KCaBi (P4/nmm) by WC => volume of the conventional unit cell (Z = 2) 239.6 Å³
zircon ThGeO4 by GGA-PBEsol => volume of the conventional unit cell 342.1 Å³, number of atoms in the cell 24
Rb2Cu2TiSe4 (P222) by r²SCAN => volume of the conventional unit cell 462.4 Å³, number of atoms in the cell 18, volume per atom 25.69 Å³
PtGeSe (P213) by r²SCAN => volume of the conventional unit cell 222.7 Å³, number of formula units Z 4